Calculated properties

| formula | symmetry | case | method | remark | result |
|---|---|---|---|---|---|
| rhombohedral InNaSe₂ | R-3m | - | PBE+D3 | - | E_f -0.84 eV atom⁻¹ |
| SrRh2(P2O7)2 | P-1 | electrons | HSE06 + spin-orbit coupling | - | (S²σ/τ)_max at room temperature 16 ×10¹⁰ W/(m K² s); (S²σ/τ)_max at T = 600 K 31 ×10¹⁰ W/(m K² s); (S²σ/τ)_max at T = 900 K 34 ×10¹⁰ W/(m K² s) |
| tetragonal ZnIr₂Si | P4/mmm | - | HSE06 hybrid DFT | - | lowest ω_opt(Γ) (< 0 if imaginary) 62.41 cm^-1 |
| monoclinic Ca₅SrS₆ | C2/m | - | r2SCAN meta-GGA | doubtful | conduction-band effective mass 0.42 m_0 |
| tetragonal CoFeGdSi₂ | I-4m2 | - | r2SCAN meta-GGA | - | saturation magnetisation μ_0M_s 1.08 T; spin polarization at the Fermi level 1 % |
| orthorhombic SrGe₄Se₂S₃ | Immm | - | r2SCAN+rVV10+SOC | - | mean atomic volume 22.3 A^3/atom |
| C8N2F4 | P212121 | - | r2SCAN+rVV10 | - | electron mass parallel to the a-axis 1.6 m_0; me* along b 21 m_0; electron effective mass along the c axis 36 m_0 |
| ZrI2 | P-1 | - | r2SCAN+rVV10 | - | net magnetic moment μ 0.00 μ_B/atom |
| orthorhombic Hg₂Cd₃S₄Te | Imm2 | - | evGW0@r2SCAN | - | theoretical Eg^dir 0.684 eV |
| ZnSe(110) [F-43m]/AlInAs₂(100) [P-4m2] [zincblende (110)] interface | - | - | r2SCAN+rVV10 with dielectric-dependent hybrid r2SCAN band edges | not checked against measurements | valence-band offset (film minus the substrate) -1.04 eV; conduction-band offset (film minus the substrate) 0.12 eV |
| monoclinic Mg₃Se₂S | Cc | substitutional fluorine impurity at the sulfur site, in the growth environment that most promotes this defect | r2SCAN+rVV10 with HSE06 band edges | - | formation energy (EF = Eg/2) 0.80 eV |
| amorphous 83TiO₂–17Nb₂O₅ (mol%) | - | - | r2SCAN+rVV10 | a learned potential made the glass; this method failed its lab check; its conductivities tend to be low | Allen-Feldman thermal conductivity at 100 K 0.485 W/m·K; Allen-Feldman thermal conductivity at 150 K 0.697 W/m·K; Allen-Feldman thermal conductivity at 200 K 0.851 W/m·K; Allen-Feldman thermal conductivity at 250 K 0.962 W/m·K; Allen-Feldman thermal conductivity at 400 K 1.15 W/m·K; Allen-Feldman thermal conductivity at 500 K 1.21 W/m·K |